When neodymium oxysulfide (Nd2O2S) [P-3m1] is calculated with DFT-r2SCAN, the unit cell volume is 93.35 Å³ and the number of formula units Z is 1. When disilicon dinitride oxide (Si2N2O) [Cmc2_1] is calculated with SevenNet-0+D3(BJ) (machine-learned potential), the conventional cell volume is 238.2 Å³ and the number of formula units Z is 4. When ScCoSb [Pnma] is calculated with DFT-r2SCAN, the unit-cell volume is 216.2 Å³, the number of formula units Z is 4 and the volume per atom is 18.02 Å³. When MgCu2-type ZrFe2 is calculated with r2SCAN+D4, the conventional cell volume is 355.7 Å³ and the number of atoms in the cell is 24. When MnSnVO6 [P2/c] is calculated with r2SCAN+U, the unit cell volume is 381.2 Å³ and the number of atoms in the cell is 36. When TaNb5N6 [R32] is calculated with DFT-r2SCAN, the cell volume (hexagonal axes, 36 atoms) is 390.5 Å³ and the volume per atom is 10.85 Å³. We ran r2SCAN+U on KFeGe2SiO8 [P-1] and found that its volume of the conventional unit cell (26 atoms) is 404.0 Å³. When Ba3Ni4O12 [P-6m2] is calculated with DFT-r2SCAN, the unit cell volume (Z = 1) is 264.3 Å³. When Ba6Mg11F34 [P-1] is calculated with DFT-r2SCAN, the unit cell volume is 671.2 Å³ and the number of formula units Z is 1. When KHF [C2/m] is calculated with PET-MAD-S 1.6 (machine-learned potential), the unit cell volume (12 atoms) is 213.4 Å³ and the volume per atom is 17.78 Å³. We ran DFT-PBEsol on NaBa2CsCl6 [R3] and found that its unit cell volume (hexagonal axes) is 1069 Å³, its number of formula units Z is 3 and its volume per atom is 35.64 Å³. We ran r2SCAN+rVV10 on Li4Zn5Si3 [P-6m2] and found that its volume of the unit cell (Z = 1) is 176.6 Å³. When Ho2CuO4 [Cmce] is calculated with DFT-r2SCAN, the unit-cell volume (Z = 4) is 343.6 Å³ and the volume per atom is 12.27 Å³. We ran DFT-HSE06 on La7Cu16ScO32 [C2] and found that its conventional cell volume (112 atoms) is 1314 Å³. We ran BEEF-vdW on CaZnCdGaAl [C2] and found that its unit cell volume (10 atoms) is 216.3 Å³ and its volume per atom is 21.63 Å³. We ran SevenNet-0+D3(BJ) (machine-learned potential) on Bi2Si3Se9 [P63/m] and found that its volume of the conventional unit cell is 825.5 Å³ and its number of formula units Z is 2. We ran HSE03 on TaWGe2 [Pm] and found that its volume of the conventional unit cell (4 atoms) is 66.00 Å³ and its volume per atom is 16.50 Å³. When NaHF2 [R-3m] is calculated with DFT-HSE06, the unit cell volume (hexagonal axes, 12 atoms) is 143.9 Å³ and the volume per atom is 11.99 Å³. When LaAu4GaAl8 [I4/mmm] is calculated with DFT-r2SCAN, the volume of the unit cell (Z = 4) is 1060 Å³. When GeBi2SeTe3 [R3m] is calculated with GFN1-xTB (tight binding), the unit cell volume (hexagonal axes, Z = 3) is 573.9 Å³. When MnGa2Sn6 [P-62m] is calculated with DFT-r2SCAN (remark: not the ground state), the conventional cell volume (Z = 1) is 213.1 Å³ and the volume per atom is 23.68 Å³. When In5SnBi2AsTe [P1] is calculated with MACE-MPA-0 (machine-learned potential), the unit cell volume is 364.9 Å³ and the number of formula units Z is 1. We ran DFT-HSE06 on Sc4Ir2Au [R-3m] and found that its cell volume (hexagonal axes) is 403.4 Å³ and its number of atoms in the cell is 21. When ZrAuAl [P6_3/mmc] is calculated with DFT-PBEsol, the cell volume V is 107.3 Å³ and the number of formula units Z is 2.